chalcopyrite magnesium germanium diphosphide, Ge-site Al, at the chemical potential limit most favorable to the defect by r2SCAN with HSE06 band edges -> formation energy ΔEf with the Fermi level at the center of the bandgap 0.44 eV
VMg6CaO8 (P4/mmm, #123), neutral Mg vacancy defect (site 3 of 3), cell size N_atoms = 32 by r2SCAN -> average outward displacement of the defect's nearest neighbors 0.149 Å, greatest distance moved by any host atom 0.255 Å
In3SeBr7 (P3m1, #156) by r2SCAN+rVV10 -> In-site Vzz -2.88 ×10²¹ V/m², electric field gradient asymmetry η at the indium nucleus 0.00, size of the In NMR quadrupolar coupling CQ 53.8 MHz, highest ν_NQR(In) 8.97 MHz, Se-site Vzz -6.26 ×10²¹ V/m², electric field gradient asymmetry η at the selenium nucleus 0.00
PtIrWNb (Pmmm, #47) by r2SCAN -> free-carrier plasma energy without interband screening 6.56 eV, lowest unscreened intraband plasma energy over electric-field directions 6.32 eV, energy of the lowest plasmon mode 13.95 eV, percentage of solar radiation absorbed by an opaque slab 38 %, T_vis of a 10 nm film 13 %, width of the photon-energy range with hyperbolic dispersion 0.00 eV
SnIn3Na3O8 (R-3m, #166) by r2SCAN -> ΔHf -1.87 eV/atom
Zn2Pd3Sc (Cmmm, #65) by r2SCAN (remark: metallic, and in good metals electrons carry most of the heat) -> Pugh's ductility index (B/G) 2.91, longitudinal sound velocity 4.80 km s⁻¹, transverse wave speed cT 2.33 km s⁻¹, Debye velocity 2.62 km s⁻¹, θD 316 K, minimum lattice thermal conductivity 0.86 W/(m·K)
Ga2IrCo (Fm-3m, #225) by r2SCAN -> maximum local magnetic moment 1.23 μB, Js 0.00 T, magnitude of the spin polarisation P at the Fermi energy 0.00 %, E(lowest non-FM order) − E(FM) -93 meV per magnetic atom
PdMg11Ca (C2/m, #12), neutral Mg vacancy defect (next to 1 Ca, 12 Mg and 1 Pd), cell size N_atoms = 52 by r2SCAN -> average outward displacement of the defect's nearest neighbors -0.015 Å, greatest distance moved by any host atom 0.379 Å